Computed values

La6Al2Ge [P-62m] by r2SCAN → unit cell volume 285.9 Å³, number of atoms in the cell 9
InMgS₄Sc [Imma] by r2SCAN → unit cell volume (28 atoms) 611.8 Å³, volume per atom 21.85 Å³
AlGa₅N₆ [P31m] by r2SCAN → unit cell volume 134.5 Å³, number of formula units Z 1, volume per atom 11.21 Å³
TiVRh [P2/c] by r2SCAN → unit cell volume (24 atoms) 344.6 Å³
cubic spinel In₂O₄Zn by r2SCAN → unit cell volume (Z = 8) 711.2 Å³
GeO₈Si₂Sn [P2/m] by rigid-ion Morse (force field) → unit cell volume 113.4 Å³, number of atoms in the cell 12
AlCoPtTi [F4̄3m] by SCAN (remark: not the ground state) → unit cell volume 219.2 Å³, number of atoms in the cell 16
Si₃Sn [R3m] by PBE → unit cell volume (hexagonal axes) 576.5 Å³, number of formula units Z 6, volume per atom 24.02 Å³